Computed values

PuV₃O₉ (plutonium vanadium oxide) (No. 15) by r²SCAN+U => cell volume V 1001 Å³, number of atoms in the cell 52
HfPdGe (hafnium palladium germanide) (No. 129) by r2SCAN => cell volume 108.5 Å³, number of atoms in the cell 6, volume per atom 18.09 Å³
wurtzite MgS by r2SCAN => unit cell volume (Z = 2) 90.29 Å³
In₄Al₂AsPSb₄ (No. 5) by PBEsol => unit cell volume 715.9 Å³, number of formula units Z 2
Ta₂SiH (No. 140) by r2SCAN => cell volume 198.7 Å³, number of formula units Z 4
CoPdCu (Imm2) by LDA => cell volume V (6 atoms) 71.28 Å³, volume per atom 11.88 Å³
MgCdO₂ (magnesium cadmium oxide) (No. 115) by MACE-MPA-0+D3(BJ) (machine-learned potential) => volume of the conventional unit cell 56.34 Å³, number of atoms in the cell 4
AgLi (P4/mmm) by RPBE => unit cell volume 34.07 Å³, number of formula units Z 1